DFT results

compound  space group  system  method  result  measured
Pd2PtH2  I4/mmm, #139  -  r²SCAN  density 13.21 g/cm³; cohesive energy 3.74 eV/atom; states at Fermi level 0.292 per eV per atom  -
simple cubic Bi  Pm-3m  no spin  r2SCAN+rVV10  density 10.27 g/cm³; cohesive energy 2.49 eV/atom; states at Fermi level 0.525 per eV per atom  Bi (A7, R-3m): density 9.8 g/cm³ (293 K); Bi (R-3m): cohesive energy 2.15 eV per atom (0 K)
Gd2MnFeC4  Pmm2, #25  -  r²SCAN  density 7.67 g/cm³; energy above competing phases 8 meV/atom; cohesive energy 6.08 eV/atom; states at Fermi level 0.25 per eV per atom  -
Pd5TlAl2  P4/mmm, #123  -  r²SCAN  density 10.67 g/cm³; cohesive energy 4.38 eV/atom; states at Fermi level 0.41 per eV per atom  -
TiTc3  P4/mmm  -  r²SCAN  density 9.77 g/cm³; cohesive energy 6.15 eV/atom; states at Fermi level 0.697 per eV per atom  -
gallium oxybromide (GaOBr)  Pca21, #29  -  r2SCAN+D4  density 4.30 g/cm³; energy above competing phases 5 meV/atom  -
TiCu2  I4/mmm, #139  -  GGA-PBEsol  density 7.49 g/cm³; states at Fermi level 0.57 per eV per atom  -
K2UGeO6  P42/m, #84  -  r2SCAN+rVV10  density 5.04 g/cm³; energy above competing phases -9 meV/atom; cohesive energy 5.50 eV/atom  -